Computed values

CrB-type SrGe (space group Cmcm)
functional: r2SCAN
conventional cell volume (Z = 4): 230.4 Å³

Cu2HgGeTeS3 (space group Cm)
functional: r²SCAN+rVV10
cell volume V (16 atoms): 345.4 Å³
volume per atom: 21.59 Å³

rhombohedral Mg3IrO6 (space group R-3, rhombohedral)
functional: MACE-MPA-0 (machine-learned potential)
volume of the conventional unit cell (hexagonal axes, 60 atoms): 673.8 Å³

monoclinic ZrO2 (space group P21/c)
functional: r²SCAN+rVV10
conventional cell volume (12 atoms): 140.1 Å³

hexagonal CsNb14V9Mo2Cr12Si6Te2 (space group P-6m2, hexagonal)
functional: r2SCAN
unit cell volume: 730.9 Å³
number of formula units Z: 1

cubic MgScIrSi (space group F-43m, cubic)
functional: WC
volume of the conventional unit cell (16 atoms): 243.7 Å³
volume per atom: 15.23 Å³

cubic RhCoAl2 (space group Fm-3m, cubic)
functional: PBEsol
volume of the conventional unit cell (Z = 4): 196.3 Å³

1T-PtS2 (space group P-3m1)
functional: LDA
remark: doubtful: it relaxed to a cell whose proportions differ from the given one's by over 8%
unit cell volume (Z = 1): 50.22 Å³

tetragonal Ba2AuP (space group I4_1/amd, tetragonal)
functional: r²SCAN+rVV10
unit cell volume (16 atoms): 575.8 Å³
volume per atom: 35.99 Å³

triclinic Cu2ZnSiTe2S2 (space group P1, triclinic)
functional: HSE06+D3
volume of the unit cell (Z = 1): 169.6 Å³
volume per atom: 21.20 Å³

Nb3GaC2 (space group P63/mmc)
functional: PBEsol
cell volume (Z = 2): 157.0 Å³
volume per atom: 13.08 Å³

monoclinic KZr(HPO4)(PO4) (space group P2/c, monoclinic)
functional: r2SCAN
unit cell volume: 755.0 Å³
number of atoms in the cell: 52
volume per atom: 14.52 Å³

monoclinic TiPt2S2Se4 (space group Cm, monoclinic)
functional: HSE06+D3
unit cell volume: 374.9 Å³
number of formula units Z: 2
volume per atom: 20.83 Å³

rhombohedral Ta2Mo2O11 (space group R-3m, rhombohedral)
functional: r²SCAN+D3(BJ)-ATM
unit-cell volume (hexagonal axes): 695.2 Å³
number of atoms in the cell: 45

orthorhombic Na2PdSe2 (space group Cmc2_1, orthorhombic)
functional: r2SCAN
unit cell volume: 449.8 Å³
number of atoms in the cell: 20
volume per atom: 22.49 Å³

monoclinic Ba3Sr6La6Al6Re4O35 (space group C2/m, monoclinic)
functional: r2SCAN
volume of the conventional unit cell (120 atoms): 1538 Å³